trigonal Cs2KI3 in P-3m1 by SevenNet-0 (machine-learned potential) → conventional cell volume (6 atoms) 328.9 Å³, volume per atom 54.82 Å³
hexagonal Ti3W3Ge2Si in P-62m by DFT (PBEsol) → volume of the unit cell (9 atoms) 136.4 Å³
2H-AlP by PET-OMAD-S (machine-learned potential) → volume of the unit cell (4 atoms) 81.92 Å³
orthorhombic CaB2S4 in Cccm by DFT (r2SCAN) → volume of the conventional unit cell 504.3 Å³, number of atoms in the cell 28